DyLiO12P4 in C2/c by r²SCAN -> mean phonon frequency (Li) 391 cm-1, mean phonon frequency (Dy) 129 cm-1, mean phonon frequency (P) 646 cm-1, mean phonon frequency (O) 537 cm-1
CoVO4 in C2/m by r2SCAN+U -> mean phonon frequency (Co) 348 cm-1, mean phonon frequency (V) 376 cm-1, mean phonon frequency (O) 499 cm-1
Ge2Na4PbS6 in C2 by r²SCAN -> mean phonon frequency (Na) 142 cm-1, mean phonon frequency (Pb) 60 cm-1, mean phonon frequency (Ge) 211 cm-1, mean phonon frequency (S) 209 cm-1
IrMg2O6Rh in R3 by r²SCAN -> mean phonon frequency 383 cm-1, Debye temperature of the mean phonon frequency 735 K, widest phonon gap 94 cm-1, zero point energy 71.3 meV/atom, isochoric specific heat at 298 K 0.421 J/(g K)
CaSi2O5 in P-1 by r²SCAN -> mean phonon frequency (Ca) 225 cm-1, mean phonon frequency (Si) 556 cm-1, mean phonon frequency (O) 536 cm-1
CsSmCdTe3 in Cmcm by r2SCAN+rVV10 -> mean phonon frequency (Cs) 53 cm-1, mean phonon frequency (Sm) 91 cm-1, mean phonon frequency (Cd) 98 cm-1, mean phonon frequency (Te) 96 cm-1
C2H6AlBr3Te in Pbcm by r2SCAN+rVV10 -> mean phonon frequency (Al) 336 cm-1, mean phonon frequency (C) 620 cm-1, mean phonon frequency (H) 1597 cm-1, mean phonon frequency (Te) 108 cm-1, mean phonon frequency (Br) 94 cm-1
D019 MoRh3 in P63/mmc by r²SCAN -> mean phonon frequency (Mo) 183 cm-1, mean phonon frequency (Rh) 180 cm-1
Cu3NbSSe3 in R3m by r²SCAN -> mean phonon frequency (Cu) 131 cm-1, mean phonon frequency (Nb) 233 cm-1, mean phonon frequency (Se) 160 cm-1, mean phonon frequency (S) 274 cm-1
Lu2GeO5 in C2/c by r²SCAN -> mean phonon frequency (Lu) 133 cm-1, mean phonon frequency (Ge) 312 cm-1, mean phonon frequency (O) 449 cm-1
GeMnO6Ti in P42nm by r2SCAN+U -> mean phonon frequency (Mn) 337 cm-1, mean phonon frequency (Ti) 300 cm-1, mean phonon frequency (Ge) 264 cm-1, mean phonon frequency (O) 487 cm-1
KGd(SO4)2·H2O in P21/c by r²SCAN -> mean phonon frequency (K) 106 cm-1, mean phonon frequency (Gd) 132 cm-1, mean phonon frequency (H) 1676 cm-1, mean phonon frequency (S) 687 cm-1, mean phonon frequency (O) 489 cm-1
K2FeF4 in I4/mmm by r2SCAN+U -> mean phonon frequency (K) 123 cm-1, mean phonon frequency (Fe) 231 cm-1, mean phonon frequency (F) 226 cm-1
perovskite O3RhTb by r²SCAN -> mean phonon frequency (Tb) 135 cm-1, mean phonon frequency (Rh) 245 cm-1, mean phonon frequency (O) 448 cm-1
MoN2Zn in P63/mmc by r²SCAN -> mean phonon frequency (Zn) 156 cm-1, mean phonon frequency (Mo) 290 cm-1, mean phonon frequency (N) 533 cm-1
Al5LaNi2 in Immm by r²SCAN -> mean phonon frequency (La) 100 cm-1, mean phonon frequency (Ni) 195 cm-1, mean phonon frequency (Al) 266 cm-1